Calculated properties

- Y3SnN2 in P63/mmc: DFT (r2SCAN) E_above_hull 51 meV per atom, cohesive energy (E_coh) 5.74 eV atom⁻¹, DOS at E_F 0.20 per eV per atom, bare electronic specific heat coefficient γ 2.76 mJ/(mol K²), calculated density 6.13 g/cm3, E_form (SOC) -1.540 eV atom⁻¹
- Y3Ir7Ga2 in R-3m: DFT (r2SCAN) E_above_hull 0.0 meV per atom, cohesive energy (E_coh) 6.47 eV atom⁻¹, DOS at E_F 0.58 per eV per atom, bare electronic specific heat coefficient γ 16.3 mJ/(mol K²), calculated density 13.94 g/cm3, E_form (SOC) -0.814 eV atom⁻¹
- ordered LaTe₀.₇₅S₀.₂₅ in R-3m: r²SCAN+rVV10 E_above_hull 16 meV per atom, cohesive energy (E_coh) 5.42 eV atom⁻¹, DOS at E_F 0.55 per eV per atom, bare electronic specific heat coefficient γ 2.60 mJ/(mol K²), calculated density 6.40 g/cm3, E_form (SOC) -1.977 eV atom⁻¹
- La5In3S in P-1: DFT (r2SCAN) E_above_hull 14 meV per atom, cohesive energy (E_coh) 4.30 eV atom⁻¹, DOS at E_F 0.83 per eV per atom, bare electronic specific heat coefficient γ 17.64 mJ/(mol K²), calculated density 6.32 g/cm3
- LaPt₂SnSb in P4/nmm: DFT (r2SCAN) E_above_hull 33 meV per atom, cohesive energy (E_coh) 5.23 eV atom⁻¹, DOS at E_F 0.37 per eV per atom, bare electronic specific heat coefficient γ 4.35 mJ/(mol K²), calculated density 11.26 g/cm3, E_form (SOC) -0.985 eV atom⁻¹
- NiPt₆Si₂ in C2/m: DFT (r2SCAN) E_above_hull 95 meV per atom, cohesive energy (E_coh) 5.81 eV atom⁻¹, DOS at E_F 0.46 per eV per atom, bare electronic specific heat coefficient γ 9.72 mJ/(mol K²), calculated density 16.66 g/cm3, E_form (SOC) -0.440 eV atom⁻¹
- Sr₄Ru₆O₁₈F in I23: DFT (r2SCAN) E_above_hull 4 meV per atom, cohesive energy (E_coh) 5.21 eV atom⁻¹, DOS at E_F 0.26 per eV per atom, bare electronic specific heat coefficient γ 18.0 mJ/(mol K²), calculated density 5.53 g/cm3
- Ba₂Al₇Si in P-4m2: DFT (r2SCAN) E_above_hull 46 meV per atom, cohesive energy (E_coh) 3.64 eV atom⁻¹, DOS at E_F 0.21 per eV per atom, bare electronic specific heat coefficient γ 5.0 mJ/(mol K²), calculated density 3.50 g/cm3
- FeRh₅Cu₂ in I4/mmm: DFT (r2SCAN) E_above_hull 59 meV per atom, cohesive energy (E_coh) 4.97 eV atom⁻¹, DOS at E_F 0.93 per eV per atom, bare electronic specific heat coefficient γ 17.60 mJ/(mol K²), calculated density 11.06 g/cm3
- Zr6Tl2H in Fm-3m: DFT (r2SCAN) E_above_hull 8 meV per atom, cohesive energy (E_coh) 4.76 eV atom⁻¹, DOS at E_F 0.49 per eV per atom, bare electronic specific heat coefficient γ 10.44 mJ/(mol K²), calculated density 8.81 g/cm3, E_form (SOC) -0.269 eV atom⁻¹
- Y₂MgHf in P4/mmm: DFT (r2SCAN) E_above_hull 94 meV per atom, cohesive energy (E_coh) 4.04 eV atom⁻¹, DOS at E_F 0.51 per eV per atom, bare electronic specific heat coefficient γ 4.80 mJ/(mol K²), calculated density 5.76 g/cm3, E_form (SOC) 0.035 eV atom⁻¹
- Y₂Sc₃S₇ in C2/m: DFT (r2SCAN) E_above_hull 0.0 meV per atom, cohesive energy (E_coh) 5.72 eV atom⁻¹, DOS at E_F 0.12 per eV per atom, bare electronic specific heat coefficient γ 3.5 mJ/(mol K²), calculated density 3.64 g/cm3
- Au₂InTe₄ in I4₁/amd: r²SCAN+rVV10 E_above_hull 99 meV per atom, cohesive energy (E_coh) 3.00 eV atom⁻¹, DOS at E_F 0.34 per eV per atom, bare electronic specific heat coefficient γ 5.60 mJ/(mol K²), calculated density 7.80 g/cm3, E_form (SOC) -0.094 eV atom⁻¹
- Sc₂RhSi₂ in C2/m: DFT (r2SCAN) E_above_hull 18 meV per atom, cohesive energy (E_coh) 5.61 eV atom⁻¹, DOS at E_F 0.50 per eV per atom, bare electronic specific heat coefficient γ 5.90 mJ/(mol K²), calculated density 4.86 g/cm3
- Sc8SbAs3Te4 in R-3m: DFT (r2SCAN) E_above_hull 47 meV per atom, cohesive energy (E_coh) 4.71 eV atom⁻¹, DOS at E_F 0.47 per eV per atom, bare electronic specific heat coefficient γ 17.8 mJ/(mol K²), calculated density 5.34 g/cm3, E_form (SOC) -1.427 eV atom⁻¹
- Sr₂NiRuO₆ in I4/m: r²SCAN+U E_above_hull 8 meV per atom, DOS at E_F 0.48 per eV per atom, bare electronic specific heat coefficient γ 11.4 mJ/(mol K²), calculated density 5.96 g/cm3
- Au₅In in Cmmm: DFT (r2SCAN) E_above_hull 6 meV per atom, cohesive energy (E_coh) 3.34 eV atom⁻¹, DOS at E_F 0.29 per eV per atom, bare electronic specific heat coefficient γ 4.08 mJ/(mol K²), calculated density 16.83 g/cm3, E_form (SOC) -0.088 eV atom⁻¹
- La4ScGa5 in P4/mmm: DFT (r2SCAN) E_above_hull 76 meV per atom, cohesive energy (E_coh) 4.01 eV atom⁻¹, DOS at E_F 0.45 per eV per atom, bare electronic specific heat coefficient γ 10.6 mJ/(mol K²), calculated density 6.29 g/cm3
- HfNi₁₅Sn₄ in P4/mmm: DFT (r2SCAN) E_above_hull 6 meV per atom, cohesive energy (E_coh) 4.66 eV atom⁻¹, DOS at E_F 0.44 per eV per atom, bare electronic specific heat coefficient γ 21.0 mJ/(mol K²), calculated density 10.15 g/cm3, E_form (SOC) -0.202 eV atom⁻¹
- SrMg2InSn in I4mm: DFT (r2SCAN) E_above_hull 0.0 meV per atom, cohesive energy (E_coh) 2.65 eV atom⁻¹, DOS at E_F 0.24 per eV per atom, bare electronic specific heat coefficient γ 2.80 mJ/(mol K²), calculated density 4.40 g/cm3, E_form (SOC) -0.479 eV atom⁻¹
- TiCoNiIr in Pmmm: DFT (r2SCAN) E_above_hull 27 meV per atom, cohesive energy (E_coh) 5.81 eV atom⁻¹, DOS at E_F 0.48 per eV per atom, bare electronic specific heat coefficient γ 4.56 mJ/(mol K²), calculated density 11.78 g/cm3, E_form (SOC) -0.510 eV atom⁻¹
- ZrBi₃ in Cmcm: r²SCAN+rVV10 E_above_hull 53 meV per atom, cohesive energy (E_coh) 3.64 eV atom⁻¹, DOS at E_F 0.44 per eV per atom, bare electronic specific heat coefficient γ 4.20 mJ/(mol K²), calculated density 10.73 g/cm3, E_form (SOC) -0.210 eV atom⁻¹
- LaRh₃Si₇ in R-3c: DFT (r2SCAN) E_above_hull 48 meV per atom, cohesive energy (E_coh) 5.47 eV atom⁻¹, DOS at E_F 0.09 per eV per atom, bare electronic specific heat coefficient γ 2.4 mJ/(mol K²), calculated density 6.22 g/cm3
- SmIrIn in P-62m: DFT (r2SCAN) (remark: 4f levels left out) E_above_hull 0.0 meV per atom, DOS at E_F 0.70 per eV per atom, bare electronic specific heat coefficient γ 4.95 mJ/(mol K²), calculated density 11.56 g/cm3, E_form (SOC) -0.797 eV atom⁻¹